Mg₃Zn₄Se₇ in R3 | PET-OMat-S (machine-learned potential) | unit cell volume (hexagonal axes) 1051 Å³ | number of formula units Z 3
barium cobalt vanadate in I4₁/acd | r2SCAN+U | unit cell volume 1307 Å³ | number of atoms in the cell 104
Cu₈Ru in I4/mmm | PBEsol | unit cell volume (Z = 2) 209.2 Å³
Ti₇Pb in I4/mmm | PBEsol | unit cell volume (16 atoms) 277.9 Å³ | volume per atom 17.37 Å³
CdGeI₄ in C2/m | LDA | unit cell volume 403.2 Å³ | number of formula units Z 2
WNi5Al4 in P4/mmm | HSEsol | unit cell volume 116.8 Å³ | number of formula units Z 1 | volume per atom 11.68 Å³
ThSeS in P6̄2m | r2SCAN+rVV10 | unit cell volume 211.4 Å³ | number of formula units Z 3
ScInN₂ in R3̄m | PBEsol | unit cell volume (hexagonal axes) 143.8 Å³ | number of formula units Z 3 | volume per atom 11.99 Å³
Ag₂SiS₃ in Cc | PBEsol | unit cell volume (Z = 4) 490.7 Å³
Zr₂AuAg in Pmmm | r2SCAN | unit cell volume 78.31 Å³ | number of atoms in the cell 4 | volume per atom 19.58 Å³
Li₄SrSb₂ in R3̄m | SCAN+rVV10 | unit cell volume (hexagonal axes, 21 atoms) 482.2 Å³
SnGe4Te5 in R3m | PBEsol | unit cell volume (hexagonal axes) 814.0 Å³ | number of formula units Z 3 | volume per atom 27.13 Å³
Mg₃GeS₄ in Cmmm | r2SCAN+rVV10 | unit cell volume 290.9 Å³ | number of atoms in the cell 16
BaNd₂Cr₂O₇ in I4/mmm | r2SCAN | unit cell volume (Z = 2) 306.0 Å³ | volume per atom 12.75 Å³
LiC in P-6m2 | PBEsol (remark: doubtful) | unit cell volume (2 atoms) 15.38 Å³
NaAsSe₂ in R3̄m | PBEsol | unit cell volume (hexagonal axes, Z = 3) 271.5 Å³ | volume per atom 22.62 Å³
La5PSb4 in I4/mmm | PBEsol | unit cell volume 644.2 Å³ | number of atoms in the cell 20
CaHPO4 in P1 | r2SCAN | unit cell volume (Z = 4) 309.4 Å³ | volume per atom 11.05 Å³
bismuth orthosilicate in I4̄3d | BLYP | unit cell volume (76 atoms) 1195 Å³
Na₃Nb₂BiO₉ in P3̄m1 | r2SCAN | unit cell volume (15 atoms) 191.9 Å³
Pd₄Cu₃Ge in I4/mmm | MACE-MPA-0 (machine-learned potential) | unit cell volume (Z = 2) 223.4 Å³
ScAuGe in P4/nmm | PET-OMat-S (machine-learned potential) | unit cell volume (6 atoms) 133.0 Å³
Ge₂Bi₅ in P3̄m1 | r2SCAN+rVV10 | unit cell volume (14 atoms) 470.3 Å³ | volume per atom 33.59 Å³
Sn₆I₅Cl₇ in Pmn2₁ | rev-vdW-DF2 | unit cell volume 1108 Å³ | number of atoms in the cell 36 | volume per atom 30.77 Å³